DFT results

r2SCAN predicts that LaAg6Zn6 in Immm has a La 5d orbital occupancy per atom of 2.8, an occupied La 5d band centre relative to EF of -2.21 eV, a La 4f orbital occupancy per atom of 0.2, an occupied La 4f band centre relative to EF of -2.20 eV, an Ag 4d orbital occupancy per atom of 9.8 and an occupied Ag 4d band centre relative to EF of -5.09 eV.
r2SCAN+rVV10 predicts that C4H16Br6N2Sn in Pnnm has a Sn 5p orbital occupancy per atom of 1.3, a DOS-weighted average of E − E_VBM over occupied Sn 5p states of -3.03 eV, a C 2p orbital occupancy per atom of 3.1, a DOS-weighted average of E − E_VBM over occupied C 2p states of -4.95 eV, a Br 4p orbital occupancy per atom of 5.4 and a DOS-weighted average of E − E_VBM over occupied Br 4p states of -1.17 eV.
r2SCAN gives orthorhombic Sc4SbS2 in Cmcm, No. 63 a Sc 3d orbital occupancy per atom of 2.0, an occupied Sc 3d band centre relative to EF of -2.42 eV, a Sb 5s orbital occupancy per atom of 1.6, an occupied Sb 5s band centre relative to EF of -10.10 eV, a Sb 5p orbital occupancy per atom of 4.0 and an occupied Sb 5p band centre relative to EF of -3.24 eV.
r2SCAN gives hexagonal TaMnSi in P-62m, No. 189 a Ta 5d orbital occupancy per atom of 4.2, an occupied Ta 5d band centre relative to EF of -2.70 eV, a Mn 3d orbital occupancy per atom of 5.8, an occupied Mn 3d band centre relative to EF of -2.31 eV, a Si 3p orbital occupancy per atom of 3.1 and an occupied Si 3p band centre relative to EF of -3.98 eV.
r2SCAN predicts that hexagonal La4VOSe6 in P63mc, No. 186 has a La 5d orbital occupancy per atom of 1.4, a DOS-weighted average of E − E_VBM over occupied La 5d states of -3.00 eV, a La 4f orbital occupancy per atom of 0.2, a DOS-weighted average of E − E_VBM over occupied La 4f states of -2.16 eV, a V 3d orbital occupancy per atom of 3.7 and a DOS-weighted average of E − E_VBM over occupied V 3d states of -0.90 eV.
r2SCAN+U gives orthorhombic PbCuTe2O7 in Pbcm, No. 57 a Te 5s orbital occupancy per atom of 1.0, a DOS-weighted average of E − E_VBM over occupied Te 5s states of -8.98 eV, a Te 5p orbital occupancy per atom of 1.6, a DOS-weighted average of E − E_VBM over occupied Te 5p states of -4.98 eV, an O 2p orbital occupancy per atom of 5.0 and a DOS-weighted average of E − E_VBM over occupied O 2p states of -2.77 eV.
r2SCAN predicts that orthorhombic Ag2Ga in Cmc21, No. 36 has an Ag 4d orbital occupancy per atom of 9.8, an occupied Ag 4d band centre relative to EF of -5.29 eV, a Ga 4s orbital occupancy per atom of 1.4, an occupied Ga 4s band centre relative to EF of -6.60 eV, a Ga 4p orbital occupancy per atom of 2.5 and an occupied Ga 4p band centre relative to EF of -3.53 eV.
r2SCAN+rVV10 gives monoclinic CsPHS3 in Cm, No. 8 a Cs 5p orbital occupancy per atom of 6.0, a DOS-weighted average of E − E_VBM over occupied Cs 5p states of -7.44 eV, a P 3p orbital occupancy per atom of 2.9, a H 1s orbital occupancy per atom of 0.6, a DOS-weighted average of E − E_VBM over occupied H 1s states of -6.01 eV and a S 3p orbital occupancy per atom of 4.7.
r2SCAN gives orthorhombic La3Rh2Cu2Si4 in Immm, No. 71 a Cu 3d orbital occupancy per atom of 9.7, an occupied Cu 3d band centre relative to EF of -3.48 eV, a Si 3p orbital occupancy per atom of 3.0 and an occupied Si 3p band centre relative to EF of -2.97 eV.
r2SCAN predicts that Dy2BiO2 in I4/mmm has an O 2p orbital occupancy per atom of 4.8 and an occupied O 2p band centre relative to EF of -4.91 eV.
r2SCAN predicts that monoclinic Ni7Sb3 in C2/m, No. 12 has a Ni 3d orbital occupancy per atom of 9.0, an occupied Ni 3d band centre relative to EF of -1.97 eV, a Sb 5s orbital occupancy per atom of 1.6, an occupied Sb 5s band centre relative to EF of -10.82 eV, a Sb 5p orbital occupancy per atom of 3.6 and an occupied Sb 5p band centre relative to EF of -5.11 eV.
r2SCAN predicts that orthorhombic BaHf2F11 in Ibam, No. 72 has a Ba 5p orbital occupancy per atom of 5.9, an occupied Ba 5p band centre relative to EF of -7.82 eV, a Hf 5d orbital occupancy per atom of 1.4, an occupied Hf 5d band centre relative to EF of -2.67 eV, a F 2p orbital occupancy per atom of 5.6 and an occupied F 2p band centre relative to EF of -1.44 eV.
r2SCAN+rVV10 gives C20H18Br4Cl2I2N2O2 in P-1 a C 2p orbital occupancy per atom of 2.5, a DOS-weighted average of E − E_VBM over occupied C 2p states of -5.62 eV, a H 1s orbital occupancy per atom of 0.6, a DOS-weighted average of E − E_VBM over occupied H 1s states of -5.87 eV, an O 2p orbital occupancy per atom of 4.5 and a DOS-weighted average of E − E_VBM over occupied O 2p states of -4.09 eV.
r2SCAN+rVV10 predicts that trigonal IrPCl2 in P3m1, No. 156 has an Ir 5d orbital occupancy per atom of 7.9, a DOS-weighted average of E − E_VBM over occupied Ir 5d states of -1.89 eV, a P 3p orbital occupancy per atom of 3.0, a Cl 3p orbital occupancy per atom of 5.3 and a DOS-weighted average of E − E_VBM over occupied Cl 3p states of -2.87 eV.
r2SCAN predicts that Lu3CuO6 in P-1 has a Lu 5d orbital occupancy per atom of 1.2, a DOS-weighted average of E − E_VBM over occupied Lu 5d states of -3.12 eV, a Lu 4f orbital occupancy per atom of 14, a DOS-weighted average of E − E_VBM over occupied Lu 4f states of -2.07 eV, a Cu 3d orbital occupancy per atom of 9.0 and a DOS-weighted average of E − E_VBM over occupied Cu 3d states of -3.35 eV.
r2SCAN+rVV10 gives monoclinic C6H5OF (fluorophenol) in P21, No. 4 a F 2p orbital occupancy per atom of 5.3 and a DOS-weighted average of E − E_VBM over occupied F 2p states of -5.79 eV.